Calculated properties

## Ca4GdO(BO3)3 (space group Cm)
AM05 results
site-resolved spin magnetic moment of Gd: 6.77 μ_B